Zr₅AuSn₃ (P6₃/mcm) / PBEsol / unit cell volume (18 atoms): 381.7 Å³ / volume per atom: 21.20 Å³
titanium disilicide (I4/mmm) / LDA / unit cell volume: 81.71 Å³ / number of formula units Z: 2
Ca₂NiRuGe₂ (P4̄m2) / r2SCAN / unit cell volume: 117.3 Å³ / number of atoms in the cell: 6
CdPbF6 (R-3) / r2SCAN / unit cell volume (hexagonal axes): 374.4 Å³ / number of atoms in the cell: 24
Ga₅As₃Sb₂ (I4̄m2) / HISS / unit cell volume: 494.1 Å³ / number of formula units Z: 2 / volume per atom: 24.70 Å³
Nb₆CrOsRu₄ (Immm) / PBEsol / unit cell volume (Z = 2): 367.3 Å³
LaPd₃Au₂ (P6/mmm) / MACE-MPA-0 (machine-learned potential) / unit cell volume: 119.8 Å³ / number of atoms in the cell: 6 / volume per atom: 19.96 Å³
TaAl (Cmmm) / r2SCAN / unit cell volume (Z = 2): 66.18 Å³